Simulation summary

Ca2AsPO7 (Cm, #8), holes in the valence band
functional: r2SCAN + spin-orbit coupling
maximum PF/τ at 300 K: 6.5 ×10¹⁰ W/(m K² s)
maximum PF/τ at 600 K: 8.0 ×10¹⁰ W/(m K² s)
maximum PF/τ at 900 K: 8.6 ×10¹⁰ W/(m K² s)

TaVO5(101) on a cubic C(100) substrate
functional: r2SCAN+rVV10
W_sep: 0.81 J/m2
shortest interatomic distance across the interface: 1.38 Å
interface dipole (ID): 0.64 eV

Pt4Si (P4/nmm, #129), (113) facet, top layer 2 Pt, then Si
functional: DFT (r2SCAN)
workfunction: 5.49 eV

YSr4CsAs4 (P21/m, #11)
functional: DFT (r2SCAN)
density: 3.95 g/cc
E_hull (compound itself excluded from the hull): 114 meV/atom
E_coh: 3.57 eV atom⁻¹

Ag2MnSnS4 (I-4)
functional: DFT (r2SCAN)
root mean square atomic displacement (Ag, ∥ c, 298 K): 0.195 Å
u_rms of Ag perpendicular to c at 298 K: 0.185 Å
root mean square atomic displacement (Mn, ∥ c, 298 K): 0.129 Å
u_rms of Mn perpendicular to c at 298 K: 0.137 Å
root mean square atomic displacement (Sn, ∥ c, 298 K): 0.113 Å
u_rms of Sn perpendicular to c at 298 K: 0.114 Å

HfZrSi2O8 (I-4m2), at 300 K
functional: DFT (r2SCAN)
κph: 17 W/(m K)
κL (isotopically pure): 17 W/(m K)
lattice thermal conductivity at a grain size of 100 nm: 9.6 W/(m K)
thermal diffusivity of the lattice: 6.7 mm²/s
ρc_v: 2.54 MJ/(m³ K)
anharmonic linewidth/frequency (heat-capacity-weighted, %): 0.98

Bi2Ge2O7 (C2/m, #12)
functional: hybrid DFT (HSE06)
high-frequency dielectric constant ε∞: 4.13
refraction index: 2.03
birefringence magnitude: 0.135
reflectance R (hν < Eg): 0.116
electronic polarisability: 19.8 Å³ per formula unit

CeRh3B (Pm-3m)
functional: DFT (r2SCAN)
Im ε_inter at ħω = 0.5 eV: 29
Im ε_inter at ħω = 0.75 eV: 28
Im ε_inter at ħω = 1 eV: 18
Im ε_inter at ħω = 1.25 eV: 18
Im ε_inter at ħω = 1.5 eV: 21
Im ε_inter at ħω = 2 eV: 32

Zr4Ga2CN (P-3m1)
functional: DFT (r2SCAN)
DOS at the Fermi level: 0.33 per eV per atom

Pb5SSe3Te (Cm), (010) surface, 6.5 Å film
functional: hybrid DFT (HSE06)
calculated direct band gap: 1.375 eV

PtPd4Zr (Cmmm, #65)
functional: DFT (r2SCAN)
real part of the relative permittivity at 633 nm: 7.0
imaginary relative permittivity (2nk) at 633 nm: 26

CdSbS2Cl (Pnma, #62), samarium replacing cadmium (Sm_Cd)
functional: hybrid DFT (HSE06)
remark: 4f levels left out
donor level (+1/0) above Ev: 2.41 eV
donor level (+1/0) below Ec: 0.00 eV

ordered MoS1.5Te0.5 (Pm, #6)
functional: r2SCAN+D3(BJ)
CBM effective mass: 0.69 m0

BiSbP (P-1, #2)
functional: hybrid DFT (HSE06)
calculated Eg: 0.00 eV

Yb(SeO3)Cl (Pnma)
functional: DFT (r2SCAN)
electron DOS mass mde: 30 m0
effective density of states in the conduction band at 300 K: 4.1e+21 cm^-3
gap to the next-higher conduction band in the same spin channel: 0.00 eV
mh: 4.9 m0
effective hole mass for density of states calculations: 5.8 m0
valence-band effective DOS at 300 K: 3.5e+20 cm^-3

MgV4O9 (P4/n)
functional: r2SCAN+U, with HSE06's ε∞
highest phonon frequency at Γ with the non-analytical term correction: 1078 1/cm
static birefringence: 0.33

BaPt2Ga2 (I4/mmm), neutral Pt-on-Ga antisite, 25-atom cell, from the pure elements
functional: MACE-MPA-0 (machine-learned potential)
E_f: 0.78 eV

GaCu2BSe4 (I-4, #82)
functional: a thermal average over PBEsol's bands (fitted to HSE06's)
m*_cond (electrons, HSE06 bands): 0.170 m0

AlPd5Si (P4/mmm, #123), (101) facet, top layer Pd, then Pd and AlSi
functional: DFT (r2SCAN)
workfunction: 4.52 eV

Bi4RuI2 (I4/m, #87), holes in the valence band
functional: HSE06 + spin-orbit coupling
maximum PF/τ at 300 K: 13 ×10¹⁰ W/(m K² s)
maximum PF/τ at 600 K: 13 ×10¹⁰ W/(m K² s)
maximum PF/τ at 900 K: 13 ×10¹⁰ W/(m K² s)

Nb2V2C3 (C2/m), (201) surface
functional: DFT (r2SCAN)
workfunction: 3.71 eV

ZnHgBeSe3 (Imm2, #44)
functional: DFT (r2SCAN)
density: 6.226 g/cc
average nearest-neighbor distance: 2.400 Å
cell length a: 3.944 Å
lattice parameter b: 3.953 Å
c: 17.52 Å
⟨d⟩ from the Se site to its 4 NNs: 2.463 Å

CaZnOS (P63mc)
functional: hybrid DFT (HSE06)
calculated direct band gap: 3.960 eV
experiment: band gap = 3.7 eV (hexagonal)

CsCl-type CaO, negative charge carriers (e⁻)
functional: r2SCAN + spin-orbit coupling
thermoelectric power at 600 K and a carrier density of 1e+18 cm⁻³: -624 uV/K
thermoelectric power at 600 K and a carrier density of 1e+19 cm⁻³: -426 uV/K
thermoelectric power at 600 K and a carrier density of 1e+20 cm⁻³: -235 uV/K
thermoelectric power at 600 K and a carrier density of 1e+21 cm⁻³: -83 uV/K